DFT results

Task: estimate the r2SCAN+U result for SrMn(AsO4)2 (C2/m).
Answer: elastic tensor component C$_{44}$ 56.9 GPa, elastic tensor component C$_{55}$ 47.3 GPa, elastic tensor component C$_{66}$ 48.4 GPa, elastic tensor component C$_{15}$ -20.0 GPa, elastic tensor component C$_{25}$ -19.2 GPa and elastic tensor component C$_{35}$ -17.0 GPa

Task: estimate the r2SCAN+rVV10 result for trigonal Mn$_{2}$LiI$_{6}$ (P$\bar{3}$1m, no. 162).
Answer: net magnetic moment μ 1.00 μB/atom

Task: estimate the HSE06 result for Ac2FePuO8 (P-1).
Answer: computed energy band gap 2.11 eV

Task: estimate the HSE06 result for rhombohedral Bi$_{2}$HgK$_{2}$Cs$_{2}$ (R$\bar{3}$m, no. 166).
Answer: computed direct gap E$_{g}$^dir 1.18 eV, computed band gap with SOC 0.69 eV and computed direct gap E$_{g}$,dir with spin-orbit coupling included 0.72 eV

Task: estimate the r2SCAN+U ΔSCF, scaled to measurement result for monoclinic AlCa$_{3}$N$_{3}$ (P2$_{1}$/c, no. 14).
Answer: estimated E$_{abs}$ (Eu²⁺, lowest 4f→5d) 1.71 eV

Q: What does r2SCAN with spin–orbit coupling give for Tl2TcBr5Cl (I4mm)?
A: The anisotropy constant K is 0.29 MJ/m³ and the magneto-crystalline anisotropy energy E$_{MCA}$ is 0.48 meV per magnetic atom.

Task: estimate the r²SCAN result for monoclinic NpMnBa$_{2}$S$_{6}$ (C2/m, no. 12).
Answer: normalized first moment of the occupied Np 5f projected density of states about the VBM -1.40 eV, 3p orbital population per S atom (occupied states) 4.8 and normalized first moment of the occupied S 3p projected density of states about the VBM -2.29 eV

Q: What does PET-MAD-S 1.6 (machine-learned potential) give for tetragonal BiSn$_{4}$Te$_{5}$ (I4/m, no. 87)?
A: The cell volume per atom is 32.9 Å³/atom.

Q: What does r2SCAN+U give for monoclinic BaNpP$_{2}$O$_{8}$ (C2/c, no. 15)?
A: The E above hull is 0.0 meV per atom and the D$_{calc}$ is 5.93 g cm⁻³.

Q: What does r²SCAN give for triclinic SrCuMgP$_{2}$O$_{8}$ (P$\bar{1}$, no. 2)?
A: The m$_{e}$* (DOS) is 16 m_e, the effective density of states in the conduction band at 300 K is 1.5e+21 cm^-3, the energy difference from the first conduction band to the next with the same spin is 3.20 eV, the effective mass of a hole (m*$_{h}$) is 8.0 m_e, the valence band DOS mass is 12 m_e and the N$_{V}$ (300 K) is 9.9e+20 cm^-3.

Q: What does HSE12s give for tetragonal Co$_{2}$CaBP(100) surface (I4mm, no. 107) (film thickness 7.2 Å) (remark: doubtful: it includes the strain energy of another functional's geometry)?
A: The surface energy is 2.05 J m-2.

Q: What does r2SCAN+rVV10 give for monoclinic gallium(II) sulfide (C2/m, no. 12) (calculated at 600 K)?
A: The median speed of heat-carrying phonons along the lowest-κ direction is 1.0 km s⁻¹ and the median phonon scattering time for heat-carrying modes in the direction of poorest heat conduction is 19 ps.